compound	symmetry	theory	ΔH$_f$ [eV per atom]
Be$_3$HgO$_4$	P1	r2SCAN+rVV10	-2.33
AgCs$_3$O$_2$	Ibam	MS0	-0.94
K$_2$RbAgCl$_4$	P2/m	HSE	-1.65
Zn$_3$RuHf$_4$	P4/mmm	r²SCAN	-0.38
LaCuAuGe2	I-4m2	PET-MAD-S 1.6 (machine-learned potential)	-0.61
half-Heusler titanium cobalt antimonide	-	LDA	-0.76
NbWSi4N8	Pmma	r²SCAN	-1.12
SrYbO$_2$H$_2$Cl$_2$	P3m1	r²SCAN	-2.29
NbTaAl$_2$O$_8$	P2	GGA-PBEsol	-2.98
Zn$_2$Rh$_2$Mo	Cmmm	r²SCAN	-0.26
NiNpAsN	P4/nmm	r²SCAN	-1.08
MoCa$_3$O$_5$	P6$_3$/mmc	r²SCAN	-2.65
AuTi$_3$Sb$_5$	P$\bar{1}$	r2SCAN+rVV10	-0.40
Sc2Pd2Ga3	C2/m	r²SCAN	-0.78
C$_{16}$H$_{15}$N$_3$O$_2$S	P$\bar{1}$	r2SCAN+rVV10	-0.07
CdAlH5	Immm	TM	0.13
Mo$_2$VNaO$_8$	C2/m	r2SCAN+U	-2.13
SnPt$_2$Se$_3$	P$\bar{3}$m1	r²SCAN	-0.43
strontium orthostannate	Cmce	r²SCAN	-2.64
InNi$_2$Ta	Fm$\bar{3}$m	PET-OMat-S (machine-learned potential)	-0.18
MnMgGeO$_4$	P4$_1$22	r2SCAN+U	-2.34
CaY2Si2S8	Cc	r²SCAN	-1.67
CaSr$_2$BaSb$_2$O	I4mm	r2SCAN+rVV10	-1.82
Ru$_2$Ta$_2$SiGe	Pm	MACE-MPA-0 (machine-learned potential)	-0.26